crystal	space group	case	functional	remark	electron effective mass m* [m_e]
Co1 F6 Tc1	R-3	-	r2SCAN+U	-	16.00
K3 Mg2 Rb1 Sn2	Pm	-	r²SCAN	-	0.44
Ga3Al2P4As	R3m	+1.5% biaxial strain in the (0001) plane	MS1	doubtful	0.38
N2 Si1 Sr1	I-42d	-	r²SCAN	-	1.30